DFT results

Crystal	Space group	Functional	Remark	Result
monoclinic Ag3Hg2Cl8	C2/m	r²SCAN+rVV10	-	conventional cell volume (26 atoms) 649.2 Å³
monoclinic VH4O2Cl2	C2/m	MS-B86bl	not the ground state; doubtful: it relaxed to a cell whose proportions differ from the given one's by over 8%	conventional cell volume 259.4 Å³; number of atoms in the cell 18
monoclinic MnZnSe2	Cm	DFT (LDA)	-	conventional cell volume (Z = 2) 178.3 Å³; volume per atom 22.28 Å³
tetragonal NaBS2O8	I-4	DFT-r2SCAN	-	conventional cell volume 275.0 Å³; number of formula units Z 2
tetragonal NH4Br2	P4/nmm	r²SCAN+rVV10	-	conventional cell volume (Z = 4) 431.5 Å³
monoclinic Na2Sb2SeS3	Pm	DFT-r2SCAN	-	conventional cell volume (8 atoms) 190.2 Å³
NiAuSn8	C222	PET-OMat-S (machine-learned potential)	-	conventional cell volume (20 atoms) 499.5 Å³
rhombohedral ScInAl2N4	R3m	RPBE	-	conventional cell volume (hexagonal axes) 253.9 Å³; number of atoms in the cell 24
rhombohedral cesium iodate (CsIO3)	R3m	DFT-PBEsol	-	conventional cell volume (hexagonal axes) 295.0 Å³; number of formula units Z 3
monoclinic ZrGeSi2O8	C2	MACE-MPA-0 (machine-learned potential)	-	conventional cell volume 412.8 Å³; number of formula units Z 2; volume per atom 17.20 Å³
AlInGa2N2As2	Pm	DFT-PBEsol	-	conventional cell volume 137.6 Å³; number of atoms in the cell 8
tetragonal Pd2AlGa	P4/mmm	PET-OMat-S (machine-learned potential)	-	conventional cell volume (4 atoms) 59.25 Å³
hexagonal TaMo3S8	P-6m2	PBE+D3(BJ)	-	conventional cell volume (12 atoms) 211.6 Å³
trigonal SiSeF8	P-3	r²SCAN+rVV10	-	conventional cell volume 1097 Å³; number of atoms in the cell 80
cubic iron chromite (FeCr2O4)	Fd-3m	PET-OMat-S (machine-learned potential)	-	conventional cell volume 624.0 Å³; number of formula units Z 8
triclinic LiZnBO3	P-1	DFT-r2SCAN	-	conventional cell volume 118.6 Å³; number of formula units Z 2
PrP3O9	C2221	DFT-r2SCAN	-	conventional cell volume (Z = 4) 713.4 Å³; volume per atom 13.72 Å³
trigonal K2GaO2F	P-3m1	DFT-HSE06	-	conventional cell volume 81.20 Å³; number of atoms in the cell 6; volume per atom 13.53 Å³
tetragonal B2AsBi	P-4m2	DFT-PBEsol	-	conventional cell volume (Z = 1) 66.72 Å³
rhombohedral Pt2CuZn	R-3m	MACE-MPA-0 (machine-learned potential)	-	conventional cell volume (hexagonal axes) 173.4 Å³; number of atoms in the cell 12
tsumoite (bismuth monotelluride)	-	r²SCAN+D4	-	conventional cell volume (12 atoms) 423.7 Å³
monoclinic Li2CrN2	P21/c	DFT-r2SCAN	-	conventional cell volume 205.0 Å³; number of atoms in the cell 20
trigonal Sn4Ge8Se3STe8	P3m1	PET-MAD-S 1.6 (machine-learned potential)	-	conventional cell volume 673.9 Å³; number of formula units Z 1
trigonal Y2HfN3	P-3m1	PET-OMat-S (machine-learned potential)	-	conventional cell volume (6 atoms) 80.91 Å³